DFT results

* cubic Cu₄AuEr (F4̄3m): DFT (PBEsol) cell volume 343.6 Å³, number of atoms in the cell 24, volume per atom 14.32 Å³
* trigonal AsSeCl (P3m1): rVV10 cell volume (Z = 1) 73.95 Å³
* Ni8GeSi3 (Pm): PET-OMat-S (machine-learned potential) cell volume 134.4 Å³, number of atoms in the cell 12
* CoNi2 (Immm): MEAM (force field) cell volume (Z = 2) 66.03 Å³, volume per atom 11.01 Å³
* orthorhombic Ga₂Be₁₁Pd₁₃ (Immm): r2SCAN meta-GGA cell volume (52 atoms) 611.5 Å³, volume per atom 11.76 Å³
* trigonal ZrUAcO₆ (P3̄1c): r2SCAN+U cell volume (18 atoms) 293.4 Å³
* monoclinic Hf₂Te₅ (C2/m): r2SCAN+rVV10 cell volume (Z = 4) 894.3 Å³, volume per atom 31.94 Å³
* tetragonal uranium dibismuthide (P4/nmm): PET-OMat-S (machine-learned potential) (remark: not the ground state) cell volume 180.9 Å³, number of atoms in the cell 6, volume per atom 30.15 Å³
* hexagonal Ta₄MgSe₈ (P6₃/mmc): r2SCAN meta-GGA cell volume 564.7 Å³, number of formula units Z 2, volume per atom 21.72 Å³
* fcc indium: DFT (PBEsol) cell volume 102.6 Å³, number of atoms in the cell 4
* Ca2O (R-3m): PBE+D3(BJ) cell volume (hexagonal axes, Z = 3) 188.2 Å³
* tetragonal Ni₄Nb₄SiGe₃ (I4mm): HSE06 hybrid DFT cell volume 334.6 Å³, number of formula units Z 2
* cubic strontium stannate (Pm3̄m): DFT (PBEsol) cell volume 67.15 Å³, number of atoms in the cell 5
* half-Heusler BiPdCe: DFT (PBE) cell volume 324.0 Å³, number of formula units Z 4, volume per atom 27.00 Å³
* trigonal RuPdF₆ (P3̄): DFT (PBEsol) cell volume 302.8 Å³, number of atoms in the cell 24
* rhombohedral Zn₄Y₃KTe₂ (R3m): r2SCAN meta-GGA cell volume (hexagonal axes) 790.5 Å³, number of formula units Z 3, volume per atom 26.35 Å³